* tetragonal Hf2FeGa in No. 123: DFT-r2SCAN E_above_hull 101 meV atom⁻¹, cohesive energy per atom 5.38 eV atom⁻¹, DOS at the Fermi level 0.43 per eV per atom, bare electronic specific heat coefficient γ 4.04 mJ/(mol K²), crystal density 11.72 g/cm^3, ΔH_f (incl. SOC) -0.331 eV atom⁻¹
* AgGa7Al3 in P3m1: DFT-r2SCAN E_above_hull 115 meV atom⁻¹, cohesive energy per atom 2.94 eV atom⁻¹, DOS at the Fermi level 0.33 per eV per atom, bare electronic specific heat coefficient γ 8.5 mJ/(mol K²), crystal density 5.70 g/cm^3
* tetragonal Ni6GeAs in No. 123: DFT-r2SCAN E_above_hull 34 meV atom⁻¹, cohesive energy per atom 4.52 eV atom⁻¹, DOS at the Fermi level 0.56 per eV per atom, bare electronic specific heat coefficient γ 10.48 mJ/(mol K²), crystal density 9.35 g/cm^3
* Sc3Pd2Pt in P-3m1: DFT-r2SCAN E_above_hull 0.0 meV atom⁻¹, cohesive energy per atom 5.39 eV atom⁻¹, DOS at the Fermi level 0.61 per eV per atom, bare electronic specific heat coefficient γ 8.58 mJ/(mol K²), crystal density 8.44 g/cm^3, ΔH_f (incl. SOC) -1.052 eV atom⁻¹